DFT results

compound & space group & case & functional & remark & result \\
\hline
In$_{2}$Te$_{3}$ & Cc, no. 9 & - & r2SCAN+rVV10 and r2SCAN & - & largest longitudinal e 0.23 C/m²; largest longitudinal d 8.4 pC/N; largest shear d 15.8 pC/N; size of hydrostatic d 5.5 pC/N; largest longitudinal g 74.1 mV m/N; largest thickness coupling k2 1.4 % \\
Cr$_{4}$FeMgO$_{8}$ & Cm, no. 8 & - & r2SCAN+U and HSE06 & - & electronic permittivity 4.41; ionic permittivity 6.85; refractive index 2.10; birefringence 0.075; reflectance below the gap 0.126; electronic polarisability 18.6 Å³ per formula unit \\
Mn$_{2}$DyGeSi & I4mm, no. 107 & at the lattice parameters of LaMn$_{2}$GeSi & PBEsol+U & doubtful: the run may have ended in a false, metastable or unconverged electronic or spin state & density of states within about 0.2 eV of the Fermi level 1.382 states/eV per atom; spin polarisation near the Fermi level -67.98 %; largest spin moment on one atom 4.463 μB \\
LaPd2GeSb & P4/nmm & - & r²SCAN & - & elastic constant (C11) 164 GPa; elastic constant (C12) 71.8 GPa; elastic constant (C13) 89.7 GPa; elastic constant (C33) 158 GPa; elastic constant (C44) 37.3 GPa; elastic constant (C66) 30.9 GPa \\
non-crystalline Si$_{0.63}$Ca$_{0.37}$O$_{0.62}$N$_{0.67}$ & - & - & r2SCAN+rVV10 & a learned potential made the glass & harmonic heat capacity (100 K) 0.245 J/(g K); harmonic heat capacity (150 K) 0.396 J/(g K); harmonic heat capacity (200 K) 0.521 J/(g K); harmonic heat capacity (250 K) 0.623 J/(g K); harmonic heat capacity (300 K) 0.705 J/(g K); harmonic heat capacity (400 K) 0.825 J/(g K) \\
SrIr3Ga2 & P6/mmm & - & r2SCAN+SOC & doubtful & density of states within about 0.2 eV of the Fermi level 0.581 states/eV per atom \\
LaBa$_{2}$LiTe$_{4}$ & P2/m, no. 10 & - & HSE06 & - & computed band gap 1.55 eV \\
Zn$_{8}$Co$_{4}$Y & I4/mmm, no. 139 & - & r²SCAN & - & mean Bader charge (Y) 1.71 e; mean Bader charge (Co) -0.31 e; mean Bader charge (Zn) -0.06 e \\
GaCoRh$_{2}$ & P4/mmm, no. 123 & - & r²SCAN & - & net magnetic moment 0.78 μB/atom \\
Ru$_{5}$MoSi$_{4}$ & P4/mmm, no. 123 & - & r²SCAN & - & density of states within about 0.2 eV of the Fermi level 0.270 states/eV per atom; shear modulus (Hill average) 122.2 GPa; Young's modulus (Hill average) 320.9 GPa; elastic constant C11 538.2 GPa; elastic constant C12 144.6 GPa; elastic constant C13 175.4 GPa \\
Bi$_{3}$Sr$_{6}$Sb & P2$_{1}$/c, no. 14 & - & r2SCAN+rVV10 & - & field gradient Vzz (Sb) 8.15 ×10²¹ V/m²; field gradient's asymmetry (Sb) 0.78; quadrupole coupling size (Sb) 107 MHz; highest NQR line (Sb) 29.4 MHz \\
(010)-oriented orthorhombic Cr$_{2}$B surface & - & terminated by Cr over Cr$_{2}$B$_{2}$ & r²SCAN & - & tensile surface stress averaged over directions -2.0 N/m \\
Pb6Zn4Se2TeS7 & Pm & - & PET-OMat-S (machine-learned potential) & - & shear modulus (Hill average) 18.67 GPa; Young's modulus (Hill average) 48.62 GPa; Poisson's ratio (Hill average) 0.302; longitudinal speed of sound in a polycrystal 3.228 km/s; transverse speed of sound in a polycrystal 1.719 km/s; elastic Debye temperature 191.9 K \\
FeAl3 & P42/mnm & - & r²SCAN & - & electrons per atom (filled shells, Fe 3d) 7.2; band centre from the valence band top (filled shells, Fe 3d) -1.62 eV; electrons per atom (filled shells, Al 3p) 2.1; band centre from the valence band top (filled shells, Al 3p) -3.66 eV \\
InGeBi & Cm & - & SevenNet-0 (machine-learned potential) & doubtful: it relaxed to a cell whose proportions differ from the given one's by over 8% & lowest optical phonon at the zone centre (negative if imaginary) 45.31 cm⁻¹ \\
AlZnCoTi & F$\bar{4}$3m, no. 216 & - & r²SCAN & - & bulk modulus 139 GPa \\